DFT results

delta-strontium metasilicate, Al substituting for Si (Al_Si), 2i, frac. coords. 0.04 0.02 0.7, growth conditions minimizing the defect's E_form | r²SCAN with HSE06 band edges | defect formation energy at the valence band maximum (q = +1): 1.99 eV | defect formation energy at the valence band maximum (q = 0): 2.19 eV | defect formation energy at the valence band maximum (q = -1): 3.48 eV
Fe3Ga2 (R-3m) | r2SCAN | formation enthalpy: -0.06 eV atom⁻¹
C4ScTa2Zr (I4/mmm) | r2SCAN | minimum scandium–carbon bond distance d_min: 2.26 Å | minimum tantalum–carbon bond distance d_min: 2.26 Å | minimum zirconium–carbon bond distance d_min: 2.27 Å
AuIrF6 (P-1) | r²SCAN+rVV10 | magnitude of ms(Au) with SOC: 0.47 μ_B
Cs2U2O7 (C2/m) | r²SCAN shifted to the HSE06 gap | n(0): 1.88 | ε∞: 3.55 | real part of the complex refractive index at 589 nm: 1.93 | long-wavelength birefringence: 0.103 | birefringence value (Δn) at λ = 589 nm: 0.100 | Abbe number Vd: 23
germanium monosulfide (P3m1) | r²SCAN+rVV10 | phonon free energy Fph(50 K): 34 meV/atom | phonon free energy Fph(100 K): 30 meV/atom | phonon free energy Fph(200 K): 10 meV/atom | phonon free energy Fph(298 K): -20 meV/atom | phonon free energy Fph(600 K): -155 meV/atom | phonon free energy Fph(1000 K): -391 meV/atom
Cu2I4NaRb (I222) | r²SCAN+rVV10 | b-axis hole effective mass: 1.1 m0 | hole effective mass along [001]: 1.9 m0 | a-axis hole mass mh,a: 2.4 m0
Ba2BiCu2S5 (C2/m) | r2SCAN | mean Ba Bader volume: 25.9 Å³ | mean Bi Bader volume: 20.8 Å³ | mean Cu Bader volume: 13.4 Å³ | mean S Bader volume: 27.4 Å³
Sr3Rh4As4 (I-43m) | r2SCAN | ħω_p: 2.44 eV | RMS Fermi velocity: 2.23 ×10⁵ m/s | ρ0 × λ: 21.7 ×10⁻¹⁶ Ω m²
CrMgMn3O8 (Cm) | r²SCAN+U and HSE06 | frequency ω of the strongest infrared-active mode: 459 cm-1 | intensity of the strongest IR band: 2054 km/mol | total intensity of the IR-active modes: 10095 km/mol | largest ωLO among the polar modes: 717 cm-1
Mg2NiRh (Fm-3m) | r2SCAN | atomic volume: 14.2 Å³/atom
Co4IrPt (P-3m1), (10-10) surface, thickness t = 6.8 Å | HSE06 (remark: doubtful: it includes the strain energy of another functional's geometry) | specific surface energy: 1.89 J/m²